We ran DFT (r2SCAN) on Au2Pd2SnSb [Pmm2] and found that its cell volume V (Z = 2) is 257.6 Å³. We ran DFT (r2SCAN) on OsNiTi<sub>2</sub> [Fm-3m, no. 225] and found that its cell volume V is 225.3 Å³ and its number of atoms in the cell is 16. We ran DFT (PBEsol) on Mo<sub>2</sub>V<sub>3</sub>Nb<sub>2</sub> [R-3m, no. 166] and found that its cell volume V (hexagonal axes) is 313.2 Å³ and its number of formula units Z is 3. We ran GFN1-xTB (tight binding) on Sn4PbGe3 [P3m1] and found that its cell volume V is 243.9 Å³, its number of formula units Z is 1 and its volume per atom is 30.49 Å³. When Pb<sub>3</sub>Zn<sub>2</sub>S<sub>3</sub>Se<sub>2</sub> [Imm2, no. 44] is calculated with PET-OMat-S (machine-learned potential), the cell volume V (Z = 2) is 489.3 Å³. We ran OFR2 on Cr3Si-type Mo<sub>3</sub>Si and found that its cell volume V (8 atoms) is 115.6 Å³. When CaNiMoO<sub>6</sub> [P2<sub>1</sub>2<sub>1</sub>2<sub>1</sub>, no. 19] is calculated with r²SCAN+U, the cell volume V is 444.2 Å³ and the number of formula units Z is 4. We ran hybrid DFT (HSE06) on Al<sub>3</sub>GaP<sub>3</sub>As [P3m1, no. 156] and found that its cell volume V is 168.7 Å³, its number of formula units Z is 1 and its volume per atom is 21.08 Å³.